Simulation summary

Calculations on orthorhombic MnAu₂Zn₃ (Cmmm) with DFT (r2SCAN) (remark: metallic, and in good metals electrons carry most of the heat) yield a K/μ of 3.34, a longitudinal sound velocity of 3.78 km/s, a transverse wave speed c_T of 1.75 km/s, an average sound velocity of 1.97 km/s, a Debye temp. of 237 K and a κ_min of 0.66 W/m-K.
Calculations on tetragonal Ba₂PdZn₄Ga₃ (P-4m2) with DFT (r2SCAN) (remark: metallic, and in good metals electrons carry most of the heat) yield a K/μ of 2.28, a longitudinal sound velocity of 3.65 km/s, a transverse wave speed c_T of 1.92 km/s, an average sound velocity of 2.15 km/s, a Debye temp. of 230 K and a κ_min of 0.54 W/m-K.
Calculations on tetragonal Sr₂TaO₄ (I4/mmm) with DFT (r2SCAN) (remark: metallic, and in good metals electrons carry most of the heat) yield a K/μ of 2.18, a longitudinal sound velocity of 5.85 km/s, a transverse wave speed c_T of 3.12 km/s, an average sound velocity of 3.49 km/s, a Debye temp. of 425 K and a κ_min of 1.1 W/m-K.
Calculations on monoclinic Fe₂As₃P (Pm) with DFT (r2SCAN) yield a K/μ of 1.17, a longitudinal sound velocity of 6.91 km/s, a transverse wave speed c_T of 4.37 km/s, an average sound velocity of 4.80 km/s, a Debye temp. of 588 K and a κ_min of 1.5 W/m-K.
With DFT (r2SCAN), we obtain for orthorhombic Mn₂Pd₆Au (Fmmm) (remark: metallic, and in good metals electrons carry most of the heat) a K/μ of 3.11, a longitudinal sound velocity of 4.45 km/s, a transverse wave speed c_T of 2.11 km/s, an average sound velocity of 2.38 km/s, a Debye temp. of 286 K and a κ_min of 0.79 W/m-K.
With DFT (r2SCAN), we obtain for hexagonal CaPd₆Sn₄ (P-6m2) (remark: metallic, and in good metals electrons carry most of the heat) a K/μ of 5.31, a longitudinal sound velocity of 4.03 km/s, a transverse wave speed c_T of 1.57 km/s, an average sound velocity of 1.77 km/s, a Debye temp. of 197 K and a κ_min of 0.56 W/m-K.
Calculations on tetragonal Ba₂RhIr₃Sn₄ (P-4m2) with DFT (r2SCAN) (remark: metallic, and in good metals electrons carry most of the heat) yield a K/μ of 3.62, a longitudinal sound velocity of 3.70 km/s, a transverse wave speed c_T of 1.66 km/s, an average sound velocity of 1.87 km/s, a Debye temp. of 195 K and a κ_min of 0.48 W/m-K.
Calculations on rhombohedral Ca₃Ta₃WN₈ (R-3m) with DFT (r2SCAN) (remark: metallic, and in good metals electrons carry most of the heat) yield a K/μ of 1.42, a longitudinal sound velocity of 6.65 km/s, a transverse wave speed c_T of 4.01 km/s, an average sound velocity of 4.44 km/s, a Debye temp. of 569 K and a κ_min of 1.5 W/m-K.
Calculations on Ag5GaAl6 (C2/m) with DFT (r2SCAN) (remark: metallic, and in good metals electrons carry most of the heat) yield a K/μ of 2.80, a longitudinal sound velocity of 4.69 km/s, a transverse wave speed c_T of 2.31 km/s, an average sound velocity of 2.59 km/s, a Debye temp. of 303 K and a κ_min of 0.80 W/m-K.
With DFT (r2SCAN), we obtain for cubic TiFePtAl (F-43m) (remark: metallic, and in good metals electrons carry most of the heat) a K/μ of 2.13, a longitudinal sound velocity of 5.46 km/s, a transverse wave speed c_T of 2.93 km/s, an average sound velocity of 3.28 km/s, a Debye temp. of 406 K and a κ_min of 1.1 W/m-K.
With DFT (r2SCAN), we obtain for trigonal SrInIrO₆ (P-31c) a K/μ of 2.50, a longitudinal sound velocity of 4.66 km/s, a transverse wave speed c_T of 2.38 km/s, an average sound velocity of 2.67 km/s, a Debye temp. of 324 K and a κ_min of 0.87 W/m-K.
Calculations on tetragonal Sr₂PdAl₇ (P-4m2) with DFT (r2SCAN) (remark: metallic, and in good metals electrons carry most of the heat) yield a K/μ of 2.05, a longitudinal sound velocity of 5.39 km/s, a transverse wave speed c_T of 2.93 km/s, an average sound velocity of 3.27 km/s, a Debye temp. of 350 K and a κ_min of 0.81 W/m-K.